First-principles data

| compound | space group | method | result |
|---|---|---|---|
| CsCu2IBrCl | P21/m | r²SCAN+rVV10 | energy above the convex hull 4 meV atom⁻¹; E$_{coh}$ 3.19 eV atom⁻¹; mass density 4.84 g/cm³; formation energy E$_{f}$ calculated with spin–orbit coupling (SOC) -0.970 eV atom⁻¹ |
| triclinic C$_{17}$H$_{15}$ClO$_{3}$S | P$\bar{1}$, no. 2 | r²SCAN+rVV10 | energy above the convex hull 207 meV atom⁻¹; E$_{coh}$ 5.01 eV atom⁻¹; mass density 1.56 g/cm³ |